Calculated properties

Calculations on amorphous Al51Ba27Si16Hf6 oxynitride with 36% N with r2SCAN+rVV10 (remark: a learned potential made the glass) yield a density (d) of 4.330 g/cc, a Young's modulus E of 98.260 GPa, an average cation coordination of 5.038, an average bond distance of 2.239 angstrom and a formation energy E_f of -2.498 eV/atom.
Calculations on Sn2SiGe4C (space group Pm) with DFT (PBEsol) yield a calculated band gap E_g of 0.00 eV.
With r2SCAN+U, we obtain for Ba₃MnSn₂O₉ (barium manganese tin oxide) (space group P-3m1, trigonal) (calculated at 600 K) an a-axis lattice thermal conductivity of 3.5 W/(m K), a lattice contribution to the b-axis thermal conductivity of 3.5 W/(m K) and a lattice part of the thermal conductivity along c of 3.5 W/(m K).
Calculations on ScNiGe₃ (scandium nickel germanide) (space group Cmmm, orthorhombic) with DFT (r2SCAN) yield an EFG tensor eigenvalue V_zz for Sc of 0.49 ×10²¹ V/m², an electric field gradient asymmetry η at the scandium nucleus of 0.95, a Sc NQCC (absolute value) of 2.63 MHz, a highest NQR transition frequency for Sc of 0.508 MHz, an EFG tensor eigenvalue V_zz for Ni of -2.86 ×10²¹ V/m² and an electric field gradient asymmetry η at the nickel nucleus of 0.23.